| formula | symmetry | method | result |
|---|---|---|---|
| C<sub>5</sub>H<sub>11</sub>F<sub>3</sub>N<sub>2</sub> | P-1 | r2SCAN+rVV10 | average Bader volume of C 9.4 Å3; average Bader volume of H 4.6 Å3; average Bader volume of N 10.8 Å3; average Bader volume of F 17.3 Å3 |
| Ca2 Cr2 Cs1 H11 | I4/mmm | r²SCAN | largest sphere-integrated spin magnetic moment 2.04 μB |
| In1 La1 O1 | P4/nmm | PBEsol | direction-averaged Drude plasma frequency 4.261 eV; Drude ħω_p (ab-plane component) 5.100 eV; free-carrier plasma energy in the c direction 1.560 eV; direction-averaged resistivity scaling figure of merit (ρ<sub>0λ</sub>) 17.32 10⁻¹⁶ Ω m²; in-plane ρλ product 12.46 10⁻¹⁶ Ω m²; product of resistivity and electron mean free path along the c direction 78.62 10⁻¹⁶ Ω m² |
| Pt9 Y1 Zr2 | P4/mmm | r²SCAN | total DOS at the Fermi energy calculated with SOC 0.28 per eV per atom; cohesion energy calculated with SO coupling 6.21 eV/atom |